Simulation summary

[r2SCAN meta-GGA] Ca2NiAl4Sn2 in I4/mmm, No. 139: mean net atomic charge of Ca from Bader analysis = 1.31 e, mean net atomic charge of Ni from Bader analysis = -3.19 e, mean net atomic charge of Al from Bader analysis = 1.15 e, mean net atomic charge of Sn from Bader analysis = -2.01 e